Simulation summary

formula & symmetry & theory & real relative permittivity (n² − k²) at 633 nm & ε$_2$ at 633 nm \\
\hline
La$_5$Si$_2$B$_8$ & No. 127 & r2SCAN meta-GGA & 6.0 & 14 \\
Sc5CSe4 & I4/mmm & r2SCAN meta-GGA & 4.7 & 4.7 \\